Simulation summary

r2SCAN+rVV10 run on As₃BiLa₆Sb₂ [#12] finished: single-crystal elastic constant C44 = 62.2 GPa, single-crystal elastic constant C55 = 31.3 GPa, single-crystal elastic constant C66 = 28.1 GPa, single-crystal elastic constant C15 = 15.3 GPa, single-crystal elastic constant C25 = -8.7 GPa, single-crystal elastic constant C35 = -8.0 GPa
r2SCAN+rVV10 run on C₂H₆N₈O₃Pb [#14] finished: single-crystal elastic constant C44 = 14.5 GPa, single-crystal elastic constant C55 = 15.5 GPa, single-crystal elastic constant C66 = 5.9 GPa, single-crystal elastic constant C15 = -4.3 GPa, single-crystal elastic constant C25 = -11.5 GPa, single-crystal elastic constant C35 = -21.5 GPa
r2SCAN run on Au₂Nb₄Ta₃ [#12] finished: single-crystal elastic constant C44 = 76.1 GPa, single-crystal elastic constant C55 = 73.3 GPa, single-crystal elastic constant C66 = 68.2 GPa, single-crystal elastic constant C15 = -9.5 GPa, single-crystal elastic constant C25 = 5.4 GPa, single-crystal elastic constant C35 = 10.8 GPa
r2SCAN+U run on V3O5F [P21] finished: single-crystal elastic constant C11 = 318 GPa, single-crystal elastic constant C12 = 156 GPa, single-crystal elastic constant C13 = 118 GPa, single-crystal elastic constant C22 = 263 GPa, single-crystal elastic constant C23 = 150 GPa, single-crystal elastic constant C33 = 349 GPa
r2SCAN run on Nd2US5 [Pnma] finished: single-crystal elastic constant C11 = 112 GPa, single-crystal elastic constant C12 = 54.9 GPa, single-crystal elastic constant C13 = 47.0 GPa, single-crystal elastic constant C22 = 153 GPa, single-crystal elastic constant C23 = 50.8 GPa, single-crystal elastic constant C33 = 130 GPa
r2SCAN run on Ga₄ScZr [#71] finished: single-crystal elastic constant C44 = 82.8 GPa, single-crystal elastic constant C55 = 66.6 GPa, single-crystal elastic constant C66 = 83.6 GPa
r2SCAN run on Ti3CuAl3Ge2 [P-62m] finished: single-crystal elastic constant C11 = 222 GPa, single-crystal elastic constant C12 = 100 GPa, single-crystal elastic constant C13 = 85.6 GPa, single-crystal elastic constant C33 = 199 GPa, single-crystal elastic constant C44 = 92.1 GPa
r2SCAN run on Ag₃Hf₃S₈ [#166] (remark: elastically unstable) finished: single-crystal elastic constant C11 = 117 GPa, single-crystal elastic constant C12 = 58.5 GPa, single-crystal elastic constant C13 = 51.4 GPa, single-crystal elastic constant C33 = 101 GPa, single-crystal elastic constant C44 = -2.8 GPa, single-crystal elastic constant C14 = 9.4 GPa
r2SCAN run on Ge₂SbTi₈ [#12] finished: single-crystal elastic constant C46 = 12.5 GPa
r2SCAN run on CuAuSe4 [P21/m] finished: single-crystal elastic constant C11 = 33.5 GPa, single-crystal elastic constant C12 = 28.0 GPa, single-crystal elastic constant C13 = 26.7 GPa, single-crystal elastic constant C22 = 89.4 GPa, single-crystal elastic constant C23 = 20.9 GPa, single-crystal elastic constant C33 = 137 GPa
r2SCAN+U run on Ni₄O₅Zn [#71] finished: single-crystal elastic constant C44 = 92.0 GPa, single-crystal elastic constant C55 = 110 GPa, single-crystal elastic constant C66 = 92.3 GPa
r2SCAN+rVV10 run on C₁₈H₂₀CuN₆O₈ [#2] finished: single-crystal elastic constant C45 = -11.1 GPa, single-crystal elastic constant C46 = 4.3 GPa, single-crystal elastic constant C56 = -5.7 GPa